Simulation summary

Q: What does r2SCAN meta-GGA give for ZrAgSn2 (P4/mmm)?
A: The unit cell volume (4 atoms) is 85.66 Å³ and the volume per atom is 21.42 Å³.

Q: What does PET-MAD-S 1.6 (machine-learned potential) give for SnBaGe₂ (Cmcm, No. 63)?
A: The unit cell volume (Z = 4) is 449.1 Å³.

Q: What does GGA-PBEsol give for LuTeSe₂O (P4/nmm, No. 129)?
A: The unit cell volume is 212.0 Å³ and the number of atoms in the cell is 10.

Task: estimate the r2SCAN meta-GGA result for CdVF4 (I41md).
Answer: cell volume (Z = 4) 330.2 Å³

Q: What does DFT-LDA give for ZnCdSeTe (Pmm2, No. 25)?
A: The unit-cell volume is 109.4 Å³ and the number of formula units Z is 1.

Q: What does GGA-PBE give for Li12Zn5Al3 (R3m)?
A: The unit cell volume (hexagonal axes) is 933.0 Å³ and the number of formula units Z is 3.

Task: estimate the r²SCAN+rVV10 result for PbPdY (F4̄3m, No. 216).
Answer: conventional cell volume (12 atoms) 295.8 Å³ and volume per atom 24.65 Å³

Q: What does HSE06 hybrid DFT give for ZnMg₄O₅ (Cmc2₁, No. 36)?
A: The conventional cell volume is 473.2 Å³ and the number of formula units Z is 4.

Task: estimate the PET-OMAD-S (machine-learned potential) result for W₄VSi₁₀ (I4/mmm, No. 139).
Answer: volume of the conventional unit cell (30 atoms) 396.4 Å³

Q: What does r2SCAN meta-GGA give for Co₃ZnN₄ (P4̄3m, No. 215)?
A: The unit cell volume is 82.08 Å³, the number of formula units Z is 1 and the volume per atom is 10.26 Å³.

Task: estimate the SevenNet-0 (machine-learned potential) result for NiPd₂PtSi₄ (Pm, No. 6).
Answer: unit-cell volume 115.7 Å³, number of formula units Z 1 and volume per atom 14.46 Å³

Task: estimate the r2SCAN meta-GGA result for GeNb₂O₅ (P1̄, No. 2).
Answer: conventional cell volume (Z = 10) 1171 Å³ and volume per atom 14.64 Å³

Q: What does r2SCAN meta-GGA give for Bi₂Cd₂MgCaBa₂As₂ (Cm, No. 8)?
A: The volume of the unit cell (Z = 2) is 614.6 Å³.

Task: estimate the GGA-PBEsol result for Mg₂BaSi₂ (I4/mmm, No. 139).
Answer: conventional cell volume (10 atoms) 232.4 Å³

Q: What does r²SCAN+rVV10 give for TiSiOF₆ (R3m, No. 160)?
A: The unit-cell volume (hexagonal axes) is 384.8 Å³, the number of formula units Z is 3 and the volume per atom is 14.25 Å³.

Task: estimate the r2SCAN meta-GGA result for IrFeLaAsP (C222, No. 21).
Answer: conventional cell volume (20 atoms) 357.3 Å³

Task: estimate the r2SCAN meta-GGA result for Ga₄CaBaO₈ (P3̄1m, No. 162).
Answer: unit cell volume 191.5 Å³, number of formula units Z 1 and volume per atom 13.68 Å³

Q: What does r2SCAN meta-GGA give for Al₄Ni₂Co₃Si₂ (Immm, No. 71)?
A: The unit cell volume is 262.7 Å³, the number of atoms in the cell is 22 and the volume per atom is 11.94 Å³.

Task: estimate the HISS result for MoTa₂B₄ (Immm, No. 71).
Answer: cell volume V (Z = 2) 139.2 Å³

Task: estimate the GGA-PBEsol result for Hf₂SrPbO₆ (P4/mmm, No. 123).
Answer: unit cell volume 139.8 Å³ and number of formula units Z 1

Task: estimate the r²SCAN+rVV10 result for ZnI₂ (zinc(II) iodide) (C222, No. 21).
Answer: unit cell volume 648.0 Å³ and number of atoms in the cell 18

Q: What does r²SCAN+rVV10 give for SnSb₂Se₃S (P2₁/m, No. 11)?
A: The cell volume V is 1524 Å³ and the number of atoms in the cell is 56.

Q: What does DFT-LDA give for zinc-blende GaAs (F-43m)?
A: The cell volume (8 atoms) is 175.8 Å³.

Q: What does WC give for CuAl3 (Cmmm)?
A: The cell volume V is 117.7 Å³ and the number of atoms in the cell is 8.

Q: What does GGA-PBE give for Al₃Cu₃Ru₂ (P6̄m2, No. 187)?
A: The unit cell volume is 117.4 Å³ and the number of atoms in the cell is 8.

Q: What does r2SCAN meta-GGA give for Sn4Zn2S3Se3 (C2/m)?
A: The conventional cell volume is 564.5 Å³ and the number of formula units Z is 2.

Task: estimate the MS2 result for 2H-SiGe.
Answer: unit cell volume 85.58 Å³ and number of formula units Z 2

Task: estimate the GGA-PBEsol result for LaPaO4 (R-3m).
Answer: cell volume V (hexagonal axes, 18 atoms) 248.8 Å³

Q: What does r2SCAN meta-GGA give for YLu₃B₄ (P6̄m2, No. 187)?
A: The conventional cell volume (8 atoms) is 125.2 Å³.

Task: estimate the GGA-PBEsol result for VNbRb₂O₆ (P2₁/m, No. 11).
Answer: cell volume 337.8 Å³ and number of formula units Z 2

Task: estimate the r²SCAN+U result for FePO4 (Pbca).
Answer: conventional cell volume (Z = 8) 761.8 Å³

Q: What does GGA-PBEsol give for Li₃VO₄ (trilithium vanadate) (I4̄2m, No. 121)?
A: The cell volume V (16 atoms) is 168.3 Å³ and the volume per atom is 10.52 Å³.